formula & space group & functional & remark & result \\
\hline
Au(NO2)(NO3)4 & P21/c & HSE06+D3 & - & cell volume 523.2 Å³; number of formula units Z 2 \\
L12 Pt3Zn & Pm-3m & AM05 & - & cell volume 57.82 Å³; number of formula units Z 1 \\
orthorhombic Mo$_{2}$TaHfC$_{4}$ & Cmmm, No. 65 & MS0 & - & cell volume (Z = 2) 174.7 Å³ \\
C3Si5 & P3m1 & r2SCAN & - & cell volume 97.57 Å³; number of atoms in the cell 8 \\
Hg4Be3Se2Te5 & R3m & r2SCAN & - & cell volume (hexagonal axes, 42 atoms) 1184 Å³ \\
RbTaSCl4 & C2 & PET-OMAD-S (machine-learned potential) & - & cell volume 380.3 Å³; number of formula units Z 2; volume per atom 27.17 Å³ \\
Sn5SSe2Te2 & I4mm & PBEsol & - & cell volume 560.5 Å³; number of atoms in the cell 20 \\
monoclinic ScSeF & C2/m, No. 12 & HSE06+D3 & - & cell volume (12 atoms) 214.4 Å³ \\
triclinic Au$_{2}$InSb & P1, No. 1 & PET-OMAD-S (machine-learned potential) & - & cell volume 85.02 Å³; number of atoms in the cell 4 \\
CsRbOsO4 & C2 & HSE06 & - & cell volume 1168 Å³; number of atoms in the cell 42 \\
tetragonal Ni$_{4}$Pt$_{3}$Mn & P4/mmm, No. 123 & PBEsol & not the ground state & cell volume 100.3 Å³; number of formula units Z 1 \\
LuH2S2Cl & P21/m & MACE-MPA-0 (machine-learned potential) & doubtful: it relaxed to a cell whose proportions differ from the given one's by over 8% & cell volume (Z = 2) 212.2 Å³ \\
orthorhombic Al$_{6}$Tc & Cmcm, No. 63 & r2SCAN & - & cell volume 444.9 Å³; number of formula units Z 4 \\
wurtzite cadmium monoxide & - & LDA & - & cell volume (4 atoms) 62.48 Å³; volume per atom 15.62 Å³ \\
CsCl-type GaRh & - & PBEsol & - & cell volume 26.92 Å³; number of formula units Z 1; volume per atom 13.46 Å³ \\
tetragonal Au$_{4}$AgSr$_{2}$Sb$_{3}$ & P$\bar{4}$m2, No. 115 & r2SCAN & - & cell volume 248.7 Å³; number of formula units Z 1 \\
cubic OsAc$_{2}$KSe$_{6}$ & Fm$\bar{3}$m, No. 225 & PBEsol & - & cell volume 1073 Å³; number of atoms in the cell 40 \\
Mo5O14 & P2/m & r²SCAN+U & - & cell volume 570.0 Å³; number of atoms in the cell 38; volume per atom 15.00 Å³ \\
monoclinic HgZn$_{5}$S$_{6}$ & Pm, No. 6 & Stillinger-Weber (force field) & - & cell volume 248.2 Å³; number of formula units Z 1; volume per atom 20.69 Å³ \\
tetragonal Mn$_{2}$TiN & P4/nmm, No. 129 & r²SCAN+rVV10 & - & cell volume (8 atoms) 92.00 Å³ \\
orthorhombic AuHO$_{2}$ & Pmn2$_{1}$, No. 31 & rVV10 & - & cell volume 95.51 Å³; number of atoms in the cell 8 \\
monoclinic Hg$_{3}$TlO$_{2}$F$_{3}$ & Cm, No. 8 & PBE & - & cell volume 364.9 Å³; number of atoms in the cell 18; volume per atom 20.27 Å³ \\
orthorhombic AuLiO & Fddd, No. 70 & optB88-vdW & doubtful: it relaxed to a cell whose proportions differ from the given one's by over 8% & cell volume 625.3 Å³; number of formula units Z 16 \\
TiCu2Ge & P4/mmm & OFR2 & - & cell volume 53.66 Å³; number of formula units Z 1; volume per atom 13.42 Å³ \\